When a NdZn (111)/CaMg2As2 (0001) junction is calculated with r2SCAN+rVV10, the closest atomic contact across the interface is 2.62 angstrom and the interface dipole potential step ΔV is -0.337 eV.